First-principles data

We ran r²SCAN on WFeSi2 (space group P21) and found that its unit cell volume is 1002 Å³ and its number of formula units Z is 20.

We ran SG4 on Sr₃MgIn₂ (space group No. 123) and found that its volume of the conventional unit cell is 200.6 Å³ and its number of atoms in the cell is 6.

When MnFePt₂ (space group No. 47) is calculated with PBE, the unit cell volume (Z = 1) is 57.04 Å³ and the volume per atom is 14.26 Å³.

We ran PBEsol on CuInW₂O₈ (space group No. 15) and found that its unit cell volume is 550.9 Å³, its number of formula units Z is 4 and its volume per atom is 11.48 Å³.

We ran r²SCAN+D3(BJ) on Al₂TeSe (space group No. 187) and found that its conventional cell volume is 448.2 Å³ and its number of formula units Z is 4.

When MgSn₂Sb₂ (space group No. 164) is calculated with r²SCAN+rVV10, the unit cell volume is 143.1 Å³ and the number of formula units Z is 1.

When Pb₃Zn₂Se₂Te₃ (space group No. 8) is calculated with rev-vdW-DF2, the conventional cell volume is 660.0 Å³ and the number of atoms in the cell is 20.

We ran r²SCAN+rVV10 on Er3O2F5 (space group Pnma) and found that its unit cell volume (Z = 4) is 490.0 Å³.

When NbOClBr2 (space group C2) is calculated with r²SCAN+D3(BJ), the cell volume V is 505.5 Å³ and the number of formula units Z is 4.

When MoMn₃O₈ (space group No. 10) is calculated with PBE, the unit cell volume is 118.9 Å³ and the number of atoms in the cell is 12.

When half-Heusler NiZnSb is calculated with MACE-MPA-0 (machine-learned potential), the unit cell volume is 212.9 Å³ and the number of formula units Z is 4.

We ran SevenNet-l3i5 (machine-learned potential) on CoNi₃Ge₂Si₂ (space group No. 6) and found that its unit cell volume (8 atoms) is 102.1 Å³ and its volume per atom is 12.77 Å³.

When double perovskite LiBa₂ReO₆ (space group No. 225) is calculated with r²SCAN+rVV10, the unit cell volume is 527.6 Å³ and the number of formula units Z is 4.

When Ga₄P₃As (space group No. 38) is calculated with PBEsol, the unit cell volume is 332.1 Å³, the number of formula units Z is 2 and the volume per atom is 20.76 Å³.

We ran r²SCAN on Zr2Nb2AlGa (space group P4mm) and found that its unit cell volume is 115.1 Å³ and its number of formula units Z is 1.

We ran r²SCAN on Al15Sn8NbO32 (space group P1) and found that its conventional cell volume (Z = 1) is 794.1 Å³.

We ran HSE06+D3 on Ag₂SnTeSe₂ (space group No. 36) and found that its volume of the conventional unit cell is 680.2 Å³, its number of formula units Z is 4 and its volume per atom is 28.34 Å³.

We ran PET-MAD-S 1.6+D3(BJ) (machine-learned potential) on ScClIBr (space group No. 5) and found that its conventional cell volume is 526.0 Å³, its number of formula units Z is 4 and its volume per atom is 32.88 Å³.

We ran HSE06 on In2Sb (space group P63/mmc) and found that its conventional cell volume (6 atoms) is 162.5 Å³.

We ran r²SCAN on YScO₂S (space group No. 11) and found that its unit cell volume is 166.4 Å³ and its number of atoms in the cell is 10.

When Lu₃NiCu₂Al₃ (space group No. 189) is calculated with r²SCAN, the cell volume V is 158.8 Å³, the number of atoms in the cell is 9 and the volume per atom is 17.65 Å³.

When Ba₂GaBi₄ (space group No. 139) is calculated with r²SCAN+rVV10, the cell volume is 495.7 Å³ and the number of atoms in the cell is 14.

We ran PBE on rock-salt HfN and found that its cell volume V (Z = 4) is 93.73 Å³.

When Ta₃W₂Ru (space group No. 123) is calculated with HSEsol, the cell volume (6 atoms) is 96.56 Å³.